First-principles data

[r2SCAN] Hf2TiC3 (P-3m1): shortest Ti–C distance = 2.23 Å, shortest Hf–C distance = 2.29 Å
[r2SCAN+rVV10] hexagonal YGa₂ (0001)/α-Al (111) junction: work of separation = 2.28 J/m², minimum interfacial distance = 2.91 Å, Φ(YGa₂) − Φ(Al) = -0.535 eV
[BLYP] La₃Ni₃Au₃Sn₅Sb (P2, #3), well-separated dopants: mean density of states in a window of roughly ±0.4 eV centred on EF = 0.438 states/eV per atom
[r2SCAN+rVV10 with HSE06 band edges] BaPdTe (I4₁md, #109), arsenic at the tellurium position (As_Te), at the chemical potential limit most favorable to the defect (remark: further charges may be stable): formation energy (EF = Eg/2) = 0.57 eV
[r2SCAN shifted to the HSE06 gap+SOC] K₃YBi₂S₆ (C2/m, #12): calculated absorption onset energy minus bandgap = 0.24 eV, direct optical absorption onset E_onset at 10 μm⁻¹ = 2.60 eV, direct absorption coefficient at 589 nm = 0.00 per μm, η_max of an ideal 0.5 μm thick solar cell (direct transitions only) = 12.6 %
[r2SCAN+rVV10] CaLa₂Te₄ (P2/m, #10), at T = 300 K: lattice component of thermal conductivity (κl) = 2.3 W/(m·K), lattice thermal conductivity without isotope scattering = 2.4 W/(m·K), lattice thermal conductivity at a grain size of 100 nm = 1.6 W/(m·K), phonon thermal diffusivity = 2.2 mm²/s, volumetric heat capacity at constant volume = 1.07 MJ/(m³ K), anharmonic phonon linewidth as a percentage of phonon frequency (weighted by heat capacity) = 1.4
[r2SCAN] strontium orthogermanate (Ama2, #40): shear modulus G = 35.0 GPa, Young's modulus E = 91.4 GPa, Poisson coefficient = 0.30, ρ = 4.77 g cm⁻³, B = 75.1 GPa, A^U = 0.86
[r2SCAN] Tb₂SiO₅ (P2₁/c, #14) (remark: 4f moments left out): net magnetic moment μ = 0.00 μ_B/atom
[MACE-MPA-0 (machine-learned potential)] Au₂PbGa₂ (P6₃/mmc, #194): lowest optical phonon frequency at Γ (imaginary shown as negative) = 22.36 cm^-1
[r2SCAN] Cu₅AuZnGa₂ (Cmc2₁, #36): electronic density of states at the Fermi level N(EF) = 0.27 per eV per atom
[r2SCAN] Hf₆N₅ (C2/m, #12): real part of the relative permittivity at 633 nm = -10, ε″(633 nm) = 27
[HSE06+SOC] W2NiB2 (Immm), electrons: thermoelectric power (TEP) at 600 K with doping of 1e+18 per cubic centimetre = 0 μV/K, thermoelectric power (TEP) at 600 K with doping of 1e+19 per cubic centimetre = -1 μV/K, thermoelectric power (TEP) at 600 K with doping of 1e+20 per cubic centimetre = -11 μV/K, thermoelectric power (TEP) at 600 K with doping of 1e+21 per cubic centimetre = -61 μV/K
[LDA] orthorhombic copper zinc germanium sulfide (remark: doubtful: it includes the strain energy of another functional's geometry): formation energy per atom = -0.53 eV atom⁻¹
[TM] In4SnC2Se (P-6m2): mean density of states in a window of roughly ±0.2 eV centred on EF = 0.227 states/eV per atom
[r2SCAN+rVV10] C₁₁H₁₅Cl₂NO₂ (P2₁, #4): shortest H–O distance = 1.00 Å, shortest H–N distance = 1.02 Å, shortest C–H distance = 1.08 Å, shortest C–O distance = 1.22 Å, C–C nearest-neighbor distance = 1.39 Å, shortest C–Cl distance = 1.74 Å
[HSE06+SOC] GaSiTe₃ (P3̄1m, #162), electrons as charge carriers: thermoelectric power (TEP) at room temperature with doping of 1e+18 per cubic centimetre = -472 μV/K, thermoelectric power (TEP) at room temperature with doping of 1e+19 per cubic centimetre = -276 μV/K, thermoelectric power (TEP) at room temperature with doping of 1e+20 per cubic centimetre = -111 μV/K, thermoelectric power (TEP) at room temperature with doping of 1e+21 per cubic centimetre = -28 μV/K